## ZrSi2-type hafnium disilicide
OFR2 results
unit cell volume: 192.3 Å³
number of formula units Z: 4
volume per atom: 16.03 Å³

## triclinic Cr₂MoSiO₆ [P1, triclinic]
r2SCAN+U results
cell volume V (Z = 1): 99.80 Å³

## Sr4Al6O13 [I-43m]
rigid-ion Morse (force field) results
unit cell volume: 744.9 Å³
number of formula units Z: 2
volume per atom: 16.19 Å³

## trigonal Bi₂Ga₂Te₅ [P3̄m1, trigonal]
r2SCAN+rVV10 results
volume of the conventional unit cell: 274.2 Å³
number of atoms in the cell: 9

## cubic TlCl (thallium chloride) [Fm3̄m, cubic]
PET-MAD-S 1.6 (machine-learned potential) results
volume of the conventional unit cell (Z = 4): 266.8 Å³

## monoclinic Mn₂As₂O₇ (manganese pyroarsenate) [C2/m, monoclinic]
MACE-MPA-0 (machine-learned potential) results
remark: not the ground state
unit cell volume: 293.7 Å³
number of formula units Z: 2
volume per atom: 13.35 Å³

## tetragonal K₂UO₄ (potassium uranate) [I4/mmm, tetragonal]
hybrid DFT (HSE06) results
unit cell volume: 248.6 Å³
number of atoms in the cell: 14
volume per atom: 17.76 Å³

## CsMnBiCl6 [P312]
DFT (r2SCAN) results
conventional cell volume: 316.5 Å³
number of formula units Z: 1